| formula | space group | case | theory | remark | result |
|---|---|---|---|---|---|
| Ba2Ag4SbAs3 | P-4m2 | - | r2SCAN | - | wavelength (dip in reflectance) 660 nm; reflectance (dip in reflectance) 24 % |
| C$_{11}$H$_{8}$Br$_{2}$ | P2$_{1}$ | - | r2SCAN+rVV10 | - | electron density of states mass 3.5 m_e; effective density of conduction states at 300 K 1.7e+20 per cm³; distance to the next conduction band 0.00 eV; hole mass 5.0 m_e; hole density of states mass 6.2 m_e; effective density of valence states at 300 K 3.9e+20 per cm³ |
| Mn$_{2}$FeGe | F-43m | - | r2SCAN | - | density 7.68 g/cm³; energy above competing phases 88 meV/atom; cohesive energy 3.80 eV/atom; states at Fermi level 0.59 per eV per atom |
| Y2Co2In | C2/c | - | r2SCAN | - | field gradient Vzz (In) -5.34 ×10²¹ V/m²; field gradient's asymmetry (In) 0.51; quadrupole coupling size (In) 99.6 MHz; highest NQR line (In) 16.2 MHz |
| c-Zr3N4 | I-43d | holes | r2SCAN + SOC | The undoped crystal's own electrons and holes change the coefficient by 10 μV/K or more up to 10¹⁸ per cm³ at 900 K, and the second set's often at heavier doping and lower temperature too. Those values hang on the gap, and on giving electrons and holes the same relaxation time. r2SCAN usually makes a gap too narrow. HSE06 gives these bands a gap of 1.53 eV | Seebeck coefficient at 900 K (doping 1e+18 per cm³) 554 μV/K; Seebeck coefficient at 900 K (doping 1e+19 per cm³) 505 μV/K; Seebeck coefficient at 900 K (doping 1e+20 per cm³) 312 μV/K; Seebeck coefficient at 900 K (doping 1e+21 per cm³) 139 μV/K |
| LaBO3 | Pnma | - | r2SCAN | - | nearest neighbours (B–O) 1.37 Å; nearest neighbours (La–O) 2.45 Å |
| AgZn2InSe4 | I-42m | on the lattice of AgZn2InS4 | PBEsol | - | lowest optical phonon at the zone centre (negative if imaginary) -28.99 cm⁻¹ |
| amorphous In$_{28.6}$Sn$_{5.7}$Hf$_{3.8}$O$_{61.9}$ | - | - | r2SCAN | a learned potential made the glass | static dielectric constant 16.292 |
| kesterite copper magnesium tin selenide | - | Al-on-Sn substitution (Al$_\text{Sn}$), in the growth regime where the defect forms most readily | r2SCAN with HSE06 band edges | - | formation energy with Fermi level in mid gap 0.40 eV |
| silver orthothiophosphate | Pmn2$_{1}$ | interstitial Co (Co$_\text{i}$) | the study of a defect in HSE06 (with r2SCAN's lattice and size correction) | - | defect's donor level by HSE06, below the conduction-band bottom 0.86 eV; defect's acceptor level by HSE06, above the valence-band top 1.88 eV; defect's deepest level by HSE06, from the nearer band edge 0.86 eV |
| MgZnIn$_{4}$Ge$_{2}$N$_{8}$ | Pm | - | r2SCANh | - | formation energy -0.30 eV/atom |
| C$_{22}$H$_{16}$F$_{6}$N$_{4}$O$_{8}$S$_{2}$U | P-1 | - | r2SCAN+rVV10 | - | energy above hull 299 meV/atom; cohesive energy 5.13 eV/atom; density 2.34 g/cm³; formation energy with spin-orbit coupling -0.615 eV/atom |
| LaCoP | I4$_{1}$md | - | r2SCAN + SOC | - | spin magnetisation 0.20 T |
| phosphorene/MoSeTe vdW heterojunction | - | - | r2SCAN+rVV10 | - | binding energy 19.17 meV/Å²; spacing 3.692 Å; interface dipole 0.127 eV |
| In6ReSe7 | R3 | short dopant–dopant distance | PBEsol | - | net spin moment of the cell 4 μB; largest spin moment on one atom 1.504 μB |
| YTaO4 | P21/c | - | r2SCAN | - | rms displacement along one axis (O, 0 K) 5.5 pm; rms displacement along one axis (O, 300 K) 8.0 pm; rms displacement along one axis (Y, 0 K) 3.6 pm; rms displacement along one axis (Y, 300 K) 7.1 pm; rms displacement along one axis (Ta, 0 K) 2.7 pm; rms displacement along one axis (Ta, 300 K) 5.9 pm |
| Ti$_{2}$Cu$_{3}$Si | P6$_{3}$/mmc | (10-10) surface, 4.2 Å thick layer | PBEsol+DMFT | - | largest lasting moment of a d shell in the paramagnet 0.737 μB; largest instantaneous moment of a d shell 1.781 μB; mass enhancement of the quasiparticles 1.528 |
| Pbam PbZrO$_{3}$(001)/I-42d AgAlS$_{2}$(101) interface | - | - | r2SCAN+rVV10 with HSE06 band edges | - | valence offset (film less substrate) -1.05 eV; conduction offset (film less substrate) -0.71 eV |
| CrP2O7 | P21/c | - | r2SCAN+U | - | formation energy -2.30 eV/atom |
| Fe$_{2}$O(BO$_{3}$) | P2$_{1}$/c | - | r2SCAN+U | - | field gradient Vzz (B) 2.78 ×10²¹ V/m²; field gradient's asymmetry (B) 0.23; quadrupole coupling size (B) 2.72 MHz; highest NQR line (B) 1.37 MHz |
| Ir$_{3}$RhAl$_{12}$ | Imm2 | - | SOGGA11 | - | volume 15.6 Å³/atom |
| CsRbPuBr$_{6}$ | P-31c | - | r2SCAN+rVV10 | - | sizes of spin moments (with spin-orbit coupling, Pu) 3.81 μB; net spin moment (with spin-orbit coupling) 3.86 μB per formula unit |
| Fe$_{2}$O(O$_{2}$)$_{2}$ | Imm2 | - | r2SCAN+U | - | volume 11.8 Å³/atom |
| TaSiTe | P4/nmm | 2D form, 2-layer slab | r2SCAN+D3(BJ) | - | cleavage energy 0.56 J/m2 |
| Ge2Sn4Se5Te | P3m1 | - | r2SCAN | - | calculated band gap 0.40 eV |
| Pr$_{3}$Si$_{2}$S$_{8}$Br | C2/c | - | r2SCAN | 4f levels left out | gap slope with pressure -15.9 meV/GPa; calculated gap slope with log volume 0.79 eV; calculated least direct gap slope with log volume 1.17 eV; hydrostatic bulk modulus 49.5 GPa |
| amorphous WO$_{3}$ | - | interstitial Cl (Cl$_\text{i}$) | HSE06 | this method missed its lab check; a learned potential made the glass; only 2 of 6 sites gave a value | standard deviation over sites of the vertical level above valence band (charge 0 to +1) 0.04 eV |
| Cs$_{3}$As$_{2}$Cl$_{9}$ | P-3m1 | - | r2SCAN+rVV10 | - | hole mass (in the ab plane) 1.9 m_e; hole mass (along c) 0.62 m_e |
| chalcopyrite CdSnAs2 | I-42d | - | r2SCAN | - | relative energy of the α-NaFeO2-type form 177 meV per atom |
| Rb$_{2}$CrF$_{8}$ | C2/m | - | r2SCAN | - | calculated band gap 0.66 eV |
| Hf3GaC | Cmcm | - | r2SCAN | - | bulk modulus 157 GPa |
| SrMn$_{2}$CrF$_{8}$ | Cmmm | - | r2SCAN + SOC | - | magnetic anisotropy constant 0.38 MJ/m³; magnetic anisotropy energy 0.14 meV per magnetic atom |